First-principles data

crystal; symmetry; functional; result
Cs2RbMo3F12; R-3m; r2SCAN+U; J_s 0.10 T
Gd2AlGe2; C2/c; r²SCAN; "J_s 1.60 T; electron spin polarisation at ε_F -15 %"
TlNpVO6; C2; r2SCAN+U; J_s 0.071 T
Cs2Zn3NpF12; R-3m; r²SCAN; J_s 0.11 T